Calculated properties

compound; space group; theory; result
orthorhombic ordered Sr₀.₅Ca₀.₅Ga₂; Imm2, #44; DFT-r2SCAN; "stiffness coefficient c11 97.3 GPa; stiffness coefficient c12 25.3 GPa; stiffness coefficient c13 35.4 GPa; stiffness coefficient c22 93.7 GPa; stiffness coefficient c23 31.0 GPa; stiffness coefficient c33 87.2 GPa"
tetragonal LaNi₂P₂; P4/nmm, #129; DFT-r2SCAN; "stiffness coefficient c11 227 GPa; stiffness coefficient c12 91.9 GPa; stiffness coefficient c13 94.7 GPa; stiffness coefficient c33 220 GPa; stiffness coefficient c44 101 GPa; stiffness coefficient c66 59.7 GPa"
inverse spinel CuGa2O4; Imma; DFT-r2SCAN; "stiffness coefficient c11 354 GPa; stiffness coefficient c12 108 GPa; stiffness coefficient c13 155 GPa; stiffness coefficient c22 372 GPa; stiffness coefficient c23 153 GPa; stiffness coefficient c33 247 GPa"
triclinic C₁₂H₁₄Cl₄N₄O₂Pt; P1̄, #2; r2SCAN+rVV10; "stiffness coefficient c11 64.8 GPa; stiffness coefficient c12 15.8 GPa; stiffness coefficient c13 18.5 GPa; stiffness coefficient c22 17.6 GPa; stiffness coefficient c23 13.5 GPa; stiffness coefficient c33 28.2 GPa"